vdW-DF-cx predicts that 1T-tantalum(IV) selenide [#164] has a cell volume V (Z = 1) of 63.84 Å³ and a volume per atom of 21.28 Å³.